Computed values

Rb3MgPa3S8 [No. 166] / r2SCAN+rVV10 / ρλ along the worst axis: 634 ×10⁻¹⁶ Ω m² / spin polarisation of the current: 100 %
Li8Ta2O9 [No. 2], Cl-for-O substitution, 2i site at (0.42, 0.36, 0.06), under the growth conditions most favorable for the defect / r2SCAN with HSE06 band edges (remark: further charges may be stable) / formation energy E_f of the defect with charge +1 for a Fermi level at the top of the valence band: -2.24 eV / formation energy E_f of the defect with charge 0 for a Fermi level at the top of the valence band: 2.29 eV
NiRhP [No. 129] / r2SCAN (remark: without LO-TO splitting) / ω_max(Γ): 475 cm⁻¹
ScZn3GaS6 [No. 160] / MACE-MPA-0 (machine-learned potential) (remark: without LO-TO splitting) / ω_max(Γ): 385 cm⁻¹
Ba2MnSi2O7Cl [No. 100] / HSE06 / calculated band-gap energy: 4.1 eV
Hg3BeS4 [No. 121] / HSE06 with spin-orbit coupling where it matters, at 300 K / hole density-of-states effective mass (HSE06): 1.32 m_e
Y2PdSi3 [No. 69] / r2SCAN / Re ε_r at 633 nm wavelength: 7.0 / imaginary part of the relative permittivity at 633 nm: 19
IrGa3 [No. 136] / r2SCAN with spin–orbit coupling (remark: The undoped crystal's own electrons and holes change the coefficient by 10 μV/K or more up to 10²⁰ per cm³ at 300 K, up to 10²⁰ at 600 K and up to 10²¹ at 900 K, and the second set's often at heavier doping and lower temperature too. Those values, of which some even have their sign reversed, hang on the gap, and on giving electrons and holes the same relaxation time. HSE06 gives these bands no gap) / undoped thermopower at room temperature with ∇T along a: -79 μV/K / undoped thermopower at 600 K with ∇T along a: -89 μV/K / undoped thermopower at 900 K with ∇T along a: -128 μV/K / intrinsic Seebeck coefficient along the c axis at room temperature: 140 μV/K / intrinsic Seebeck coefficient along the c axis at 600 K: 100 μV/K / intrinsic Seebeck coefficient along the c axis at 900 K: 44 μV/K
Ga2TaSbO8 [No. 65], at p = 3 GPa / MACE-MPA-0 (machine-learned potential) / atomic volume: 11 Å^3/atom
BaHf6Ta2Sb4S24 [P-31m] / r2SCAN / mean surface energy of the equilibrium morphology: 0.18 J m-2 / Wulff area ratio A_{hkl}/A_total for the dominant form: 61 % / flatness of the Wulff construction: 3.88 / elongation ratio of the Wulff shape: 1 / sphericity Ψ of the equilibrium particle shape: 0.68 / nanoparticle formation energy (size 5 nm): -1.215 eV/atom
Tl2NiSnTe4 [No. 121] / MACE-MPA-0 (machine-learned potential) / highest Gamma-point phonon wavenumber of the calculated cell: 189.2 cm⁻¹
ScCu2Ga2 [No. 129] / r2SCAN / hyperbolic spectral bandwidth Δ(ħω): 0.00 eV / avg. Im ε_inter for λ from 800 to 2500 nm: 30